Compound  Functional  VBO (RbBr − Cs2O) [eV]  CBO (RbBr − Cs2O) [eV]
cubic RbBr(100)/rhombohedral Cs2O(0001)  r²SCAN+rVV10 with HSE06 band edges  -4.20  -1.11